Calculated properties

Task: estimate the PBEsol result for HfNi<sub>3</sub>Si<sub>4</sub> (Pm).
Answer: unit cell volume 108.5 Å³ and number of formula units Z 1

Task: estimate the PBE result for C15 CaPd<sub>2</sub>.
Answer: volume of the unit cell (Z = 8) 464.6 Å³

Q: What does r2SCAN give for CaPt<sub>2</sub>As<sub>2</sub> (P4/nmm)?
A: The conventional cell volume (10 atoms) is 192.6 Å³ and the volume per atom is 19.26 Å³.

Task: estimate the r2SCAN result for ordered Ca<sub>2</sub>Mg<sub>0.5</sub>Cd<sub>0.5</sub>PAs (Cm).
Answer: unit-cell volume 493.5 Å³ and number of atoms in the cell 20

Task: estimate the r2SCAN result for SrMn3Cu2Bi4 (P-3m1).
Answer: unit cell volume (Z = 1) 242.6 Å³

Q: What does r2SCAN give for montroydite (HgO) (Pnma)?
A: The conventional cell volume is 133.9 Å³ and the number of formula units Z is 4.

Q: What does PBEsol give for LaAlF<sub>6</sub> (Fm-3m)?
A: The unit cell volume (32 atoms) is 564.5 Å³.

Task: estimate the PET-OMat-S (machine-learned potential) result for NbW4MoC6 (P-6m2).
Answer: cell volume V (Z = 1) 128.7 Å³ and volume per atom 10.73 Å³

Q: What does r2SCAN+U give for SrTi<sub>3</sub>O<sub>4</sub> (Immm)?
A: The unit cell volume (32 atoms) is 432.0 Å³ and the volume per atom is 13.50 Å³.

Q: What does r2SCAN give for CaYIr<sub>4</sub> (F-43m)?
A: The unit cell volume is 427.0 Å³, the number of formula units Z is 4 and the volume per atom is 17.79 Å³.

Q: What does PET-OMat-S (machine-learned potential) give for NbWCo6 (P-6m2)?
A: The conventional cell volume (Z = 1) is 94.25 Å³.

Task: estimate the MACE-MPA-0 (machine-learned potential) result for PtNiGe<sub>2</sub> (Pmc2<sub>1</sub>).
Answer: volume of the unit cell 122.4 Å³ and number of atoms in the cell 8

Q: What does r2SCAN give for Ta<sub>4</sub>Ir<sub>3</sub>Pd (P4/mmm)?
A: The volume of the conventional unit cell (Z = 1) is 127.0 Å³ and the volume per atom is 15.87 Å³.

Q: What does r2SCAN give for TlYSe2 (R-3m)?
A: The cell volume V (hexagonal axes) is 349.8 Å³ and the number of atoms in the cell is 12.

Task: estimate the rVV10 result for SnH<sub>3</sub>Cl (Cmc2<sub>1</sub>).
Answer: unit cell volume (20 atoms) 349.5 Å³

Task: estimate the PBEsol result for BaSrSnTiO<sub>6</sub> (Pmmm).
Answer: unit cell volume (Z = 1) 129.5 Å³ and volume per atom 12.95 Å³

Q: What does vdW-DF-cx give for AgNb<sub>2</sub>Se<sub>4</sub> (P3m1)?
A: The cell volume V (Z = 1) is 145.5 Å³ and the volume per atom is 20.79 Å³.

Q: What does PBEsol give for Pt<sub>2</sub>Ni<sub>8</sub>Ga (C2/m)?
A: The unit cell volume (Z = 2) is 253.2 Å³.

Q: What does r2SCAN give for Ta<sub>2</sub>WNbC<sub>2</sub> (Pm)?
A: The unit cell volume is 80.98 Å³, the number of atoms in the cell is 6 and the volume per atom is 13.50 Å³.

Task: estimate the SevenNet-0 (machine-learned potential) result for ZnMgAsO4F (C2/c).
Answer: unit cell volume (32 atoms) 378.4 Å³

Q: What does MACE-MPA-0 (machine-learned potential) give for In (Im-3m)?
A: The volume of the unit cell (2 atoms) is 55.00 Å³.

Task: estimate the r2SCAN result for YRh<sub>2</sub>GaPb (P4/nmm).
Answer: conventional cell volume (Z = 2) 199.7 Å³

Q: What does LDA give for InGa<sub>5</sub>P<sub>3</sub>Sb<sub>3</sub> (Cm)?
A: The conventional cell volume is 584.4 Å³, the number of atoms in the cell is 24 and the volume per atom is 24.35 Å³.

Q: What does PBEsol give for Nowotny–Juza LiCdP?
A: The unit cell volume is 219.8 Å³ and the number of formula units Z is 4.